First-principles data

Compound & Symmetry & Method & Maximum absolute local orbital moment [μ_B] \\
\hline
GaInCo$_6$Sc$_4$ & P$\bar{3}$m1 & PBEsol+SOC & 0.027 \\